Computed values

Calculations on CaPdGe3 (P2/m) with r2SCAN yield an interband ε2 (0.5 eV) of 52, an interband ε2 (0.75 eV) of 33, an interband ε2 (1 eV) of 22, an interband ε2 (1.25 eV) of 18, an interband ε2 (1.5 eV) of 15 and an interband ε2 (2 eV) of 14.
With r2SCAN, we obtain for Ba2LuCmO6 (Fm-3m, #225) an interband ε2 (3 eV) of 0.62 and an interband ε2 (5 eV) of 1.3.
Calculations on TiCuGeSi (P4/nmm, #129) with r2SCAN yield an interband ε2 (3 eV) of 16 and an interband ε2 (5 eV) of 13.
Calculations on strontium silver indium germanide (Sr2Ag3InGe4) (P-4m2, #115) with r2SCAN yield an interband ε2 (3 eV) of 13 and an interband ε2 (5 eV) of 6.0.
Calculations on ZrNi2Zn intermetallic (Fm-3m, #225) with r2SCAN yield an interband ε2 (0.5 eV) of 85, an interband ε2 (0.75 eV) of 62, an interband ε2 (1 eV) of 18, an interband ε2 (1.25 eV) of 9.1, an interband ε2 (1.5 eV) of 7.7 and an interband ε2 (2 eV) of 18.
Calculations on strontium nickel arsenide (SrNi4As3) (P4/mmm, #123) with r2SCAN yield an interband ε2 (0.5 eV) of 81, an interband ε2 (0.75 eV) of 37, an interband ε2 (1 eV) of 25, an interband ε2 (1.25 eV) of 22, an interband ε2 (1.5 eV) of 19 and an interband ε2 (2 eV) of 9.2.
Calculations on NiRh5Pt4 intermetallic (P4/mmm, #123) with r2SCAN yield an interband ε2 (0.5 eV) of 229, an interband ε2 (0.75 eV) of 100, an interband ε2 (1 eV) of 63, an interband ε2 (1.25 eV) of 45, an interband ε2 (1.5 eV) of 36 and an interband ε2 (2 eV) of 24.
With r2SCAN, we obtain for SrYPt2Ga2 intermetallic (P-3m1, #164) an interband ε2 (3 eV) of 8.4 and an interband ε2 (5 eV) of 6.3.
Calculations on SrIn4Ga2 intermetallic (Cmmm, #65) with r2SCAN yield an interband ε2 (0.5 eV) of 106, an interband ε2 (0.75 eV) of 69, an interband ε2 (1 eV) of 53, an interband ε2 (1.25 eV) of 46, an interband ε2 (1.5 eV) of 41 and an interband ε2 (2 eV) of 25.
With r2SCAN, we obtain for ScSbSe (P4/nmm, #129) an interband ε2 (0.5 eV) of 11, an interband ε2 (0.75 eV) of 6.4, an interband ε2 (1 eV) of 6.7, an interband ε2 (1.25 eV) of 8.0, an interband ε2 (1.5 eV) of 9.8 and an interband ε2 (2 eV) of 11.
With r2SCAN, we obtain for TiFe4Pd intermetallic (F-43m, #216) an interband ε2 (3 eV) of 17 and an interband ε2 (5 eV) of 7.1.
Calculations on ordered BaMg0.5Zn3.5 (P-4m2, #115) with r2SCAN yield an interband ε2 (3 eV) of 9.6 and an interband ε2 (5 eV) of 3.6.
Calculations on YPd2Zn intermetallic (P63/mmc, #194) with r2SCAN yield an interband ε2 (3 eV) of 10 and an interband ε2 (5 eV) of 5.8.
With r2SCAN, we obtain for AcAsO (Cmcm, #63) an interband ε2 (0.5 eV) of 21, an interband ε2 (0.75 eV) of 4.4, an interband ε2 (1 eV) of 1.8, an interband ε2 (1.25 eV) of 1.1, an interband ε2 (1.5 eV) of 0.80 and an interband ε2 (2 eV) of 0.51.
With r2SCAN+rVV10, we obtain for Bi3As (R3m) an interband ε2 (3 eV) of 12 and an interband ε2 (5 eV) of 3.6.
With r2SCAN, we obtain for Ti6RhIr intermetallic (Cmmm, #65) an interband ε2 (0.5 eV) of 57, an interband ε2 (0.75 eV) of 60, an interband ε2 (1 eV) of 59, an interband ε2 (1.25 eV) of 38, an interband ε2 (1.5 eV) of 34 and an interband ε2 (2 eV) of 26.
With r2SCAN, we obtain for Ti6GeC3 (P21/m) an interband ε2 (3 eV) of 13 and an interband ε2 (5 eV) of 11.
Calculations on La3MgPt2AuIn2 (Amm2, #38) with r2SCAN yield an interband ε2 (3 eV) of 10 and an interband ε2 (5 eV) of 7.6.
With r2SCAN, we obtain for calcium niobium selenide (CaNb3Se6) (P63/mcm, #193) an interband ε2 (0.5 eV) of 0.07, an interband ε2 (0.75 eV) of 0.00, an interband ε2 (1 eV) of 0.00, an interband ε2 (1.25 eV) of 0.06, an interband ε2 (1.5 eV) of 0.25 and an interband ε2 (2 eV) of 6.6.
Calculations on indium tantalum niobium sulfide (In2Ta2NbS6) (R32, #155) with r2SCAN yield an interband ε2 (3 eV) of 9.2 and an interband ε2 (5 eV) of 11.
Calculations on Sr2RuGa6 intermetallic (P-3m1, #164) with r2SCAN yield an interband ε2 (0.5 eV) of 100, an interband ε2 (0.75 eV) of 59, an interband ε2 (1 eV) of 54, an interband ε2 (1.25 eV) of 49, an interband ε2 (1.5 eV) of 35 and an interband ε2 (2 eV) of 19.
With r2SCAN, we obtain for Ba3Ag2In4 (C2/m) an interband ε2 (0.5 eV) of 38, an interband ε2 (0.75 eV) of 23, an interband ε2 (1 eV) of 22, an interband ε2 (1.25 eV) of 28, an interband ε2 (1.5 eV) of 27 and an interband ε2 (2 eV) of 17.
Calculations on strontium magnesium tin germanide (SrMg2SnGe) (I4mm, #107) with r2SCAN yield an interband ε2 (3 eV) of 14 and an interband ε2 (5 eV) of 5.5.
Calculations on CaMg6In6 intermetallic (Immm, #71) with r2SCAN yield an interband ε2 (3 eV) of 9.1 and an interband ε2 (5 eV) of 1.8.
Calculations on Y12Cu5In (Immm) with r2SCAN yield an interband ε2 (3 eV) of 8.3 and an interband ε2 (5 eV) of 5.4.
With r2SCAN, we obtain for SrTaO3 (Imma) an interband ε2 (0.5 eV) of 0.68, an interband ε2 (0.75 eV) of 0.21, an interband ε2 (1 eV) of 0.12, an interband ε2 (1.25 eV) of 0.10, an interband ε2 (1.5 eV) of 0.09 and an interband ε2 (2 eV) of 0.17.
With r2SCAN, we obtain for aluminum tin sulfide (AlSnS2) (R-3m, #166) an interband ε2 (0.5 eV) of 4.7, an interband ε2 (0.75 eV) of 4.7, an interband ε2 (1 eV) of 4.2, an interband ε2 (1.25 eV) of 3.8, an interband ε2 (1.5 eV) of 7.3 and an interband ε2 (2 eV) of 7.6.
With r2SCAN, we obtain for MgSc8S4 (I4/m) an interband ε2 (3 eV) of 7.7 and an interband ε2 (5 eV) of 5.6.
Calculations on TiCr5 (Cmmm) with r2SCAN yield an interband ε2 (0.5 eV) of 21, an interband ε2 (0.75 eV) of 12, an interband ε2 (1 eV) of 16, an interband ε2 (1.25 eV) of 24, an interband ε2 (1.5 eV) of 28 and an interband ε2 (2 eV) of 26.
With r2SCAN, we obtain for ScCuGa5 (P4/mmm) an interband ε2 (3 eV) of 17 and an interband ε2 (5 eV) of 7.6.
With r2SCAN, we obtain for erbium ruthenium silicide (ErRuSi) (Pnma, #62) an interband ε2 (0.5 eV) of 44, an interband ε2 (0.75 eV) of 31, an interband ε2 (1 eV) of 24, an interband ε2 (1.25 eV) of 22, an interband ε2 (1.5 eV) of 19 and an interband ε2 (2 eV) of 18.
Calculations on platinum rhodium telluride (PtRh5Te8) (F-43m, #216) with r2SCAN yield an interband ε2 (3 eV) of 15 and an interband ε2 (5 eV) of 4.4.